Ba2Cu2PAs [Amm2] was studied in DFT-PBEsol, where its cell volume V (12 atoms) equals 283.0 Å³. Within PET-OMat-S (machine-learned potential), Pt2Hg3Se2Te3 [C2/m] is found to have a unit-cell volume of 505.4 Å³ and a number of atoms in the cell of 20. Sc4GeTe3 [Pm-3m] was studied in WC, where its cell volume (8 atoms) equals 190.0 Å³. Within DFT-r2SCAN, SnGe [C2/m] is found to have a unit cell volume (8 atoms) of 185.6 Å³ and a volume per atom of 23.20 Å³. Ca2AuSb [I4/mmm] was studied in DFT (LDA), where its unit cell volume equals 194.2 Å³, its number of atoms in the cell equals 8 and its volume per atom equals 24.27 Å³. Cu5Ni [P4/mmm] was studied in AM05, where its unit-cell volume equals 66.85 Å³, its number of atoms in the cell equals 6 and its volume per atom equals 11.14 Å³. Fe2Rh2N [P4/mmm] was studied in DFT-PBE, where its volume of the conventional unit cell (5 atoms) equals 59.95 Å³. Within DFT-r2SCAN, IrPd2Sn4 [R-3m] is found to have a unit cell volume (hexagonal axes, Z = 3) of 440.6 Å³. O'3-NaNiO2 was studied in HSE06+D3, where its unit cell volume (8 atoms) equals 75.44 Å³ and its volume per atom equals 9.430 Å³. SrLa4 [I4/mmm] was studied in DFT-PBEsol, where its unit cell volume equals 367.0 Å³, its number of formula units Z equals 2 and its volume per atom equals 36.70 Å³. Within DFT-PBEsol, fcc Ca is found to have a volume of the conventional unit cell of 162.4 Å³ and a number of atoms in the cell of 4. Within r²SCAN+U, Ac2NbVO6 [R-3] is found to have a cell volume (hexagonal axes, 30 atoms) of 405.9 Å³. BC8 Sn was studied in DFT-PBE, where its volume of the conventional unit cell (16 atoms) equals 539.5 Å³. Pt2Au [I4/mmm] was studied in DFT-HSE06, where its conventional cell volume (6 atoms) equals 95.37 Å³. Within rVV10, Pb4SSeTe2 [Pm] is found to have a unit cell volume of 266.2 Å³ and a number of formula units Z of 1. BaFeF4 [Cmc21] was studied in DFT-r2SCAN, where its volume of the unit cell (Z = 4) equals 362.9 Å³. HgZnTe2 [P63mc] was studied in AM05, where its unit cell volume equals 256.3 Å³ and its number of atoms in the cell equals 8. Within DFT-HSE06, TaAl3 [Fm-3m] is found to have a unit cell volume (Z = 4) of 260.1 Å³ and a volume per atom of 16.26 Å³. Within EAM (force field), TiTaWMo [Cmm2] is found to have a cell volume (8 atoms) of 133.5 Å³. Within DFT-r2SCAN, Ta2MoCrN4 [P-6m2] is found to have a unit cell volume of 79.15 Å³ and a number of atoms in the cell of 8. Ag2TeO3 [P21/c] was studied in DFT-r2SCAN, where its unit-cell volume (24 atoms) equals 364.8 Å³. TiNb [Fd-3m] was studied in PET-OMat-S (machine-learned potential), where its volume of the conventional unit cell equals 284.2 Å³ and its number of atoms in the cell equals 16. K2Bi2PaS6 [C2/m] was studied in r²SCAN+rVV10, where its conventional cell volume equals 639.1 Å³, its number of formula units Z equals 2 and its volume per atom equals 29.05 Å³. Within DFT-PBEsol, CrIr3 [Pmmn] is found to have a unit cell volume of 106.7 Å³ and a number of atoms in the cell of 8. RbPd2Sb2 [I4/mmm] was studied in DFT-r2SCAN, where its volume of the conventional unit cell equals 280.2 Å³ and its number of atoms in the cell equals 10. Within r²SCAN+U, CrRh3O6 [P2/c] is found to have a unit cell volume (Z = 4) of 406.8 Å³. Within r²SCAN+rVV10, KLiNpBr6 [P-31c] is found to have a unit cell volume (18 atoms) of 602.5 Å³. Within DFT-PBEsol, Ba2HgMoO6 [Fm-3m] is found to have a unit cell volume of 595.2 Å³ and a number of formula units Z of 4. rock-salt SrTe [Fm-3m] was studied in PET-OMat-S (machine-learned potential), where its unit-cell volume (Z = 4) equals 304.3 Å³. Within PET-MAD-S 1.6 (machine-learned potential), BeSiN2 [Pmn21] is found to have a volume of the unit cell (Z = 2) of 67.70 Å³ and a volume per atom of 8.463 Å³. Within DFT-r2SCAN, NbPd [P4/mmm] is found to have a unit cell volume of 32.22 Å³ and a number of formula units Z of 1. Within r²SCAN50, cubic BN is found to have a unit-cell volume of 45.69 Å³, a number of formula units Z of 4 and a volume per atom of 5.712 Å³.